When ZnSiO3 (space group C2/m) is calculated with PET-OMat-S (machine-learned potential), the lowest zone-center optical phonon frequency (negative if imaginary) is 108.2 1/cm, the Tr(κL)/3 at 300 K is 8.331 W/mK and the lattice thermal conductivity (κxx + κyy + κzz)/3 at 300 K with one isotope per element is 8.437 W/mK.
When CsCl3 (space group R-3m) is calculated with r2SCAN, the lowest zone-center optical phonon frequency (negative if imaginary) is 34.57 1/cm.
We ran r2SCAN on tetragonal Pd3W (space group I4/mmm, no. 139) (+2% strain along [110], no Poisson relaxation) and found that its lowest zone-center optical phonon frequency (negative if imaginary) is 102.3 1/cm.
When kesterite Cu2ZnGeS4 (space group I-4) (+3% biaxial strain in the (100) plane, other dimensions held) is calculated with PBEsol, the lowest zone-center optical phonon frequency (negative if imaginary) is 82.74 1/cm.